Simulation summary

According to r2SCAN, a neutral vacant Os site in ReOs2 (space group Cmcm, no. 63) (Os-rich growth conditions) has an energy of formation of 3.34 eV.

According to PBEsol, a neutral vacant Hf site (site 2 of 3) in Hf5NbRu6 (space group Immm, no. 71) (relative to the pure elements, supercell of 24 atoms) has an energy of formation of 3.54 eV.

At the PBEsol level, a neutral vacant S site (site 2 of 3) in MnGa2S3Te (space group P1, no. 1) (relative to the pure elements, supercell of 35 atoms) shows an energy of formation of 2.63 eV.

According to r2SCAN, a neutral H vacancy in Mg3ReH7 (space group P63/mmc) (site 2c at 1/3 2/3 0.25, H-rich) (remark: Another defect let the crystal relax to a form that is 2 meV per atom lower, so the crystal is unstable at 0 K, and these numbers are for the undistorted form) has an energy of formation of 1.25 eV.

According to r2SCAN, a neutral vacant Ba site (11-fold site) in Ba2SiS4 (space group P21/m, no. 11) (relative to the pure elements, supercell of 28 atoms) has an energy of formation of 8.18 eV.

At the HSE06 level, a neutral vacant Bi site in CaLa2CBi (space group P4/mmm, no. 123) (relative to the pure elements, supercell of 30 atoms) (remark: doubtful: it includes the strain energy of another functional's geometry) shows an energy of formation of 4.29 eV.

According to PBEsol, neutral interstitial N in W2MoN3 (space group P-6m2, no. 187) (relative to the pure elements, supercell of 24 atoms) has an energy of formation of 2.68 eV.

At the SevenNet-0 (machine-learned potential) level, neutral antisite W on the Mo sublattice in TaNb2W4Mo (space group Pmmm, no. 47) (relative to the pure elements, supercell of 32 atoms) shows an energy of formation of 0.09 eV.